First-principles data

At the r2SCAN level, cesium silver cadmium fluoride (CsAg₃Cd₄F₁₂) (space group Im3̄, #204) shows an effective mass of electrons of 0.45 m_e.